Calculated properties

We ran r2SCAN+rVV10 on Pb5STe4 in C2/m and found that its conventional cell volume is 648.3 Å³ and its number of formula units Z is 2. We ran MACE-MPA-0 (machine-learned potential) on Pt<sub>3</sub>Pa in P6<sub>3</sub>/mmc, no. 194 and found that its conventional cell volume is 145.5 Å³, its number of formula units Z is 2 and its volume per atom is 18.18 Å³. When Mg3ZnO4 in I-42m is calculated with PBEsol, the conventional cell volume is 190.2 Å³, the number of formula units Z is 2 and the volume per atom is 11.89 Å³. When ScCuBe<sub>2</sub>Te<sub>4</sub> in I-42m, no. 121 is calculated with LDA, the conventional cell volume is 396.1 Å³, the number of formula units Z is 2 and the volume per atom is 24.76 Å³. We ran rMS-RPBEl on GaAlCs<sub>2</sub>C<sub>4</sub>O<sub>12</sub> in P-1, no. 2 and found that its conventional cell volume (20 atoms) is 285.5 Å³. When Sc2BiS in Pmmn is calculated with vdW-DF3-opt2, the conventional cell volume is 176.5 Å³, the number of atoms in the cell is 8 and the volume per atom is 22.06 Å³. We ran HISS on Ru4CoAu4 in I4/mmm (remark: doubtful) and found that its conventional cell volume (18 atoms) is 286.3 Å³ and its volume per atom is 15.91 Å³. We ran PBEsol on AlAgCoTi in P4mm, no. 99 and found that its conventional cell volume (Z = 1) is 56.10 Å³ and its volume per atom is 14.02 Å³. We ran BEEF-vdW on IrSbTe in Pca2<sub>1</sub>, no. 29 and found that its conventional cell volume is 276.9 Å³ and its number of formula units Z is 4. We ran PBEsol on NbTa<sub>2</sub>C<sub>3</sub> in P-3m1, no. 164 and found that its conventional cell volume (6 atoms) is 65.74 Å³ and its volume per atom is 10.96 Å³. We ran MACE-MPA-0 (machine-learned potential) on CoS2 in Pa-3 and found that its conventional cell volume (12 atoms) is 162.6 Å³. We ran PBE on HfZnF<sub>6</sub> in P-31c, no. 163 and found that its conventional cell volume (16 atoms) is 237.3 Å³. When thortveitite-type Mn2P2O7 in C2/m is calculated with r2SCAN+U, the conventional cell volume (22 atoms) is 253.7 Å³. We ran revPBE+D3 on Heusler VRu<sub>2</sub>Si and found that its conventional cell volume (16 atoms) is 199.2 Å³. When AlFeLa<sub>2</sub>O<sub>6</sub> in P4/mmm, no. 123 is calculated with PBEsol (remark: doubtful), the conventional cell volume is 107.3 Å³ and the number of formula units Z is 1. We ran PET-MAD-S 1.6 (machine-learned potential) on AlLa<sub>2</sub>Te in Cmcm, no. 63 and found that its conventional cell volume (16 atoms) is 511.3 Å³. We ran PBE+D3(BJ) on beta-MgCl<sub>2</sub> in P-3m1, no. 164 and found that its conventional cell volume is 66.21 Å³ and its number of formula units Z is 1. When AlGa<sub>5</sub>As<sub>6</sub> in R3, no. 146 is calculated with GFN1-xTB (tight binding), the conventional cell volume (hexagonal axes, 36 atoms) is 850.1 Å³. We ran r2SCAN on RuBa<sub>3</sub>O<sub>6</sub> in P2<sub>1</sub>/c, no. 14 and found that its conventional cell volume is 333.8 Å³, its number of atoms in the cell is 20 and its volume per atom is 16.69 Å³. When Al<sub>4</sub>In<sub>3</sub>Sb<sub>7</sub> in R3m, no. 160 is calculated with HSE06, the conventional cell volume (hexagonal axes) is 1331 Å³ and the number of formula units Z is 3. We ran r2SCAN on MoLuC<sub>2</sub> in R-3m, no. 166 and found that its conventional cell volume (hexagonal axes, 12 atoms) is 142.1 Å³. We ran HSE06+D3 on Ga<sub>2</sub>Al<sub>2</sub>In<sub>2</sub>Te<sub>5</sub>Se in Cm, no. 8 and found that its conventional cell volume is 767.8 Å³, its number of formula units Z is 2 and its volume per atom is 31.99 Å³. We ran GFN1-xTB (tight binding) on GaInN<sub>2</sub> in I-42d, no. 122 and found that its conventional cell volume (16 atoms) is 237.1 Å³. When Pt<sub>5</sub>FeMnZr in I4mm, no. 107 is calculated with r2SCAN, the conventional cell volume is 245.3 Å³, the number of atoms in the cell is 16 and the volume per atom is 15.33 Å³.